* orthorhombic BaAuGe₂ (Cmcm): r²SCAN energy above hull 9 meV/atom, cohesive energy 3.89 eV/atom, states at Fermi level 0.26 per eV per atom, unenhanced Sommerfeld coefficient 2.40 mJ/(mol K²), density 7.56 g/cm³, formation energy with spin-orbit coupling -0.592 eV/atom
* orthorhombic Sr₂RhPtSn₄ (Amm2): r²SCAN energy above hull 8 meV/atom, cohesive energy 4.21 eV/atom, states at Fermi level 0.37 per eV per atom, unenhanced Sommerfeld coefficient 6.96 mJ/(mol K²), density 7.92 g/cm³, formation energy with spin-orbit coupling -0.730 eV/atom
* NiIn with Zn on 2 of 12 Ni sites and Sb on 1 of 12 In sites: r²SCAN volume change on forming from the elements -7.49 %, heat of formation -0.210 eV/atom, energy above competing phases 0.020 eV/atom
* tetragonal Ca₂Au₄InAl₃ (P4̄m2): r²SCAN energy above hull 24 meV/atom, cohesive energy 3.75 eV/atom, states at Fermi level 0.38 per eV per atom, unenhanced Sommerfeld coefficient 9.1 mJ/(mol K²), density 8.41 g/cm³, formation energy with spin-orbit coupling -0.673 eV/atom
* orthorhombic CaLuO(BO₃) (Pnma): r²SCAN isochoric heat capacity (50 K) 18.9 J/(mol K), isochoric heat capacity (100 K) 52.5 J/(mol K), isochoric heat capacity (200 K) 97.3 J/(mol K), isochoric heat capacity (298 K) 121.8 J/(mol K), isochoric heat capacity (600 K) 154.0 J/(mol K), isochoric heat capacity (1000 K) 165.9 J/(mol K)
* Au2GaAl (R3m): r²SCAN energy above hull 121 meV/atom, cohesive energy 3.51 eV/atom, states at Fermi level 0.32 per eV per atom, unenhanced Sommerfeld coefficient 3.00 mJ/(mol K²), density 11.25 g/cm³, formation energy with spin-orbit coupling -0.201 eV/atom
* tetragonal Sr₂Cu₄InGe₃ (P4̄m2): r²SCAN energy above hull 50 meV/atom, cohesive energy 3.67 eV/atom, states at Fermi level 0.41 per eV per atom, unenhanced Sommerfeld coefficient 9.7 mJ/(mol K²), density 6.60 g/cm³
* Sc3CoAg2 (P4/mmm), +0.75% biaxial strain in the (001) plane: PBEsol+DMFT electronic heat capacity coefficient γ 14.712 mJ/(mol K²)